Calculated properties

Compound; Space group; Theory; E_coh [eV per atom]
ferroelectric LiTaO3; R3c; DFT (r2SCAN); 6.56